First-principles data

[TM] SnPtO₄ in I4₁md: unit cell volume (24 atoms) = 279.8 Å³, volume per atom = 11.66 Å³
[GGA-PBE] SiO2 in P6422: cell volume V (Z = 3) = 126.2 Å³
[SevenNet-l3i5 (machine-learned potential)] HfTi₂N in Cmmm: volume of the conventional unit cell (8 atoms) = 120.1 Å³
[GGA-PBEsol] full-Heusler FeCo₂Si: unit cell volume = 172.6 Å³, number of formula units Z = 4
[r²SCAN+D4] C₁₈H₁₀S₂ in P2₁/c: unit cell volume = 622.1 Å³, number of atoms in the cell = 60
[r2SCAN meta-GGA] AgS in P6̄m2: unit cell volume = 133.0 Å³, number of atoms in the cell = 6
[optB88-vdW] In4P3Cl3 in P-1: cell volume = 257.6 Å³, number of formula units Z = 1
[HSE06 hybrid DFT] CdH₁₂TeO₉ in R3: unit-cell volume (hexagonal axes, Z = 3) = 676.7 Å³
[r2SCAN meta-GGA] Ba₂WP₃ in C2/m: volume of the unit cell (24 atoms) = 644.4 Å³, volume per atom = 26.85 Å³
[PET-OMat-S (machine-learned potential)] Ru₃HgC in Pm3̄m: cell volume V (5 atoms) = 69.01 Å³
[r²SCAN+rVV10] RuVO₂F₆ in P1: cell volume (10 atoms) = 121.3 Å³
[rVV10] PbSc₂S₄ in R3̄m: cell volume V (hexagonal axes, Z = 3) = 487.2 Å³
[PBE+U] KErMnO4 in P4/nmm: volume of the conventional unit cell = 183.0 Å³, number of formula units Z = 2
[r2SCAN meta-GGA] MoRh in P4/mmm: volume of the conventional unit cell = 29.09 Å³, number of formula units Z = 1
[r2SCAN meta-GGA] Zr5Si2Bi in I4/mcm: cell volume (Z = 4) = 661.1 Å³
[GGA-PBEsol] hexagonal C40 titanium disilicide: unit cell volume (Z = 3) = 124.9 Å³